HgBi₂F₈ (#12)
functional: DFT-PBEsol
total spin moment: 0.00 μB per formula unit

AuAgS (#11)
functional: r2SCAN+rVV10
total spin moment: 0.00 μB per formula unit